First-principles data

With r²SCAN+rVV10, we obtain for orthorhombic SrAl2S4 [C222] a volume of the conventional unit cell of 326.9 Å³ and a number of atoms in the cell of 14.
Calculations on NbOsSb [F-43m] with r²SCAN yield a unit cell volume (12 atoms) of 238.4 Å³.
Calculations on orthorhombic Eu2Y3Co5Ga [Cmcm] with PBE+U yield a conventional cell volume of 916.5 Å³ and a number of formula units Z of 4.
With r²SCAN, we obtain for W2AlGe3 [P4mm] a cell volume (6 atoms) of 90.00 Å³.
With PBEsol, we obtain for tetragonal Sc2ZnAl [P4/mmm] a volume of the conventional unit cell of 73.55 Å³, a number of formula units Z of 1 and a volume per atom of 18.39 Å³.
With r²SCAN, we obtain for tetragonal La2Sc4Si3O2 [I4/mmm] a conventional cell volume of 438.7 Å³ and a number of atoms in the cell of 22.
With PET-OMAD-S (machine-learned potential), we obtain for delafossite ScAgO2 [R-3m] a unit cell volume (hexagonal axes, 12 atoms) of 162.5 Å³.
Calculations on tetragonal BeInAlSe4 [I-4] with PET-OMAD-S (machine-learned potential) yield a cell volume of 331.0 Å³ and a number of formula units Z of 2.
Calculations on rhombohedral Ca2AuO2Br [R-3m] with r²SCAN yield a cell volume V (hexagonal axes, 18 atoms) of 356.9 Å³.
Calculations on CaO with HSE06 yield a cell volume V (8 atoms) of 110.5 Å³ and a volume per atom of 13.81 Å³.
With HSEsol, we obtain for trigonal RbPt2S3 [P-3m1] a unit cell volume (Z = 2) of 287.8 Å³ and a volume per atom of 23.98 Å³.
Calculations on orthorhombic NiCuAl [Imma] with r²SCAN yield a volume of the conventional unit cell (Z = 4) of 147.2 Å³.